At the r²SCAN+rVV10 level, PdRhTe6 (R-3, no. 148) shows a states at Fermi level with spin-orbit coupling of 0.54 per eV per atom.
According to r2SCAN, LiAlAs2O7 (C2) has a mean on site force constant (Li) of 51 N/m, a mean on site force constant (Al) of 289 N/m, a mean on site force constant (As) of 801 N/m and a mean on site force constant (O) of 308 N/m.
At the r²SCAN with HSE06 band edges level, Dy on Sn's site in AlSnSbO6 (P-31c) (in the growth that favours it most) (remark: further charges may be stable) shows a formation energy with Fermi level in mid gap of 1.39 eV.
According to r²SCAN+U, a (001)-oriented surface of Mg4VO5 (I4/m, no. 87) (terminated by Mg4VO5 over Mg4VO5) has a surface energy of 1.1 J/m2.